DFT results

MoCr3Al2C2 (space group P3m1) was studied in AM05, where its cell volume (Z = 1) equals 90.93 Å³.

CsInSiF6 (space group No. 216) was studied in r2SCAN meta-GGA, where its cell volume equals 655.6 Å³, its number of formula units Z equals 4 and its volume per atom equals 18.21 Å³.

CdZn3S4 (space group No. 6) was studied in MACE-MPA-0 (machine-learned potential), where its cell volume equals 173.2 Å³ and its number of formula units Z equals 1.

CsRbCoAs2 (space group No. 63) was studied in DFT (PBE), where its cell volume (Z = 4) equals 647.6 Å³ and its volume per atom equals 32.38 Å³.

Within DFT (PBEsol), PbSn (space group No. 123) is found to have a cell volume of 56.68 Å³, a number of atoms in the cell of 2 and a volume per atom of 28.34 Å³.

In5GaP5As (space group Pmm2) was studied in DFT (PBEsol), where its cell volume (12 atoms) equals 298.7 Å³.

Within SevenNet-0 (machine-learned potential), Ca2OBr2 (space group Cmmm) is found to have a cell volume of 235.8 Å³, a number of formula units Z of 2 and a volume per atom of 23.58 Å³.

Mg2C3 (space group C2/m) was studied in N12, where its cell volume equals 105.2 Å³ and its number of formula units Z equals 2.

Y4AuZn (space group No. 123) was studied in OFR2, where its cell volume equals 155.7 Å³ and its number of atoms in the cell equals 6.

CrWN2 (space group No. 38) was studied in r2SCAN meta-GGA, where its cell volume equals 81.36 Å³, its number of atoms in the cell equals 8 and its volume per atom equals 10.17 Å³.

Within HSE06 hybrid DFT, SrAsP2 (space group No. 2) is found to have a cell volume (8 atoms) of 188.2 Å³.

Within r2SCAN meta-GGA, ScAuCd (space group No. 189) is found to have a cell volume (9 atoms) of 180.7 Å³ and a volume per atom of 20.08 Å³.

Within DFT (PBEsol), cubic Laves phase ZrNi2 is found to have a cell volume (Z = 8) of 324.7 Å³ and a volume per atom of 13.53 Å³.

Within TM, CuO (space group P42/mmc) is found to have a cell volume of 43.37 Å³ and a number of atoms in the cell of 4.

Within DFT (PBEsol), TiGaSb (space group No. 43) is found to have a cell volume (Z = 8) of 431.3 Å³.

CoGa7Si8O28 (space group No. 1) was studied in r2SCAN meta-GGA, where its cell volume equals 482.7 Å³, its number of atoms in the cell equals 44 and its volume per atom equals 10.97 Å³.

NaSn2As2 (space group R-3m) was studied in r2SCAN+rVV10, where its cell volume (hexagonal axes, Z = 3) equals 381.8 Å³.

Cu2RhAg (space group No. 156) was studied in DFT (PBEsol), where its cell volume equals 53.43 Å³ and its number of formula units Z equals 1.

SbSi3N3 (space group No. 186) was studied in HSE06 hybrid DFT, where its cell volume equals 209.0 Å³ and its number of atoms in the cell equals 14.

Within r2SCAN meta-GGA, SmGa2Al2 (space group No. 139) is found to have a cell volume of 192.5 Å³ and a number of formula units Z of 2.

ordered Zr0.25Hf0.75O2 (space group No. 25) was studied in PET-MAD-S 1.6+D3(BJ) (machine-learned potential), where its cell volume equals 248.6 Å³ and its number of atoms in the cell equals 12.

Within r2SCAN meta-GGA, Y3NiAl3Ge2 (space group No. 189) is found to have a cell volume (Z = 1) of 173.5 Å³.

Within HSE06 hybrid DFT, La2AsTe (space group No. 67) is found to have a cell volume of 1011 Å³, a number of formula units Z of 8 and a volume per atom of 31.58 Å³.

Co2ZnB (space group No. 187) was studied in r2SCAN meta-GGA, where its cell volume (4 atoms) equals 40.00 Å³.